Simulation summary

α-Al2O3, (C_O + Si_Al) complex | DFT (r2SCAN) | (3+/2+) defect level above the top of the valence band 1.25 eV | (2+/+) defect level above the top of the valence band 1.49 eV | (+/0) defect level above the top of the valence band 2.35 eV | (0/-) defect level above the top of the valence band 4.07 eV | (-/3-) defect level above the top of the valence band 6.81 eV
V2OF5 (space group P1, triclinic) | r²SCAN+U | max. atomic moment 1.45 Bohr magnetons | saturation magnetization 0.35 T | magnetic energy difference ΔE = E_other − EFM (lowest-energy other order) 2 meV per magnetic atom
Cr4BC (space group I422) | DFT-PBEsol | average DOS within approximately ±0.2 eV of the Fermi level 0.845 states/eV per atom
intermetallic Sc2Mn3Rh (space group P63/mmc, hexagonal) | DFT (r2SCAN) | saturation magnetization 0.29 T | spin polarisation at the Fermi level -20 %
niobium rhodium germanide NbRhGe (space group F-43m, cubic), +1% [110] uniaxial strain | DFT (LDA) | mean atomic volume 16.9 A^3/atom
scandium aluminum vanadium oxide Sc2AlVO6 (space group R3, rhombohedral) | r²SCAN+U shifted to the HSE06 gap | direct absorption onset at α = 1 μm⁻¹ 3.16 eV | computed offset of the absorption onset above the band gap 0.09 eV | direct absorption onset at α = 10 μm⁻¹ 5.30 eV | coefficient of direct absorption for 589 nm light 0.00 per μm | ideal PCE at 0.5 μm absorber thickness (direct transitions only) 1.5 %
BaLaOF3 (space group P4/nmm, tetragonal) | DFT (r2SCAN) | density 5.45 g cm⁻³ | E_compound − E_competing phases 21 meV atom⁻¹ | cohesive energy Ec 6.06 eV/atom
C10H7N5O2 (space group Cc) | r²SCAN+SOC | valence-band spin-splitting energy 0.00 meV | spin splitting of the conduction band 0.00 meV
Rb3Nd(BO3)2 (space group P-3m1, trigonal) | DFT (r2SCAN) | E_form -2.61 eV/atom
palladium phosphide Pd4P (space group I41/a, tetragonal) | DFT (r2SCAN) | reflectance at a wavelength of 450 nm 50 % | reflectance at a wavelength of 550 nm 52 % | reflectance at a wavelength of 633 nm 62 % | reflectance at a wavelength of 650 nm 62 %
LiO (space group Fm-3m) | DFT (r2SCAN) | density 2.396 g cm⁻³ | nearest-neighbor distance averaged over all atoms 1.996 Å | unit-cell edge length a 3.991 Å | minimum pair distance r_min around Li sites 1.996 Å [measured: LiO (P63/mmc): density = 2.31 g/cm³]
ordered GeS0.5Se0.5 (space group R3m, rhombohedral) | rVV10 | C33 31.40 GPa | C44 10.04 GPa | ν_VRH 0.330